Mg₅Pt₄Zn₄ [#87]; r2SCAN; volume-specific absorption cross-section σ_abs/V of a small sphere in H₂O (400–700 nm): 19 μm²/μm³; volume-specific absorption cross-section σ_abs/V of a small sphere in H₂O (700–1350 nm): 3.3 μm²/μm³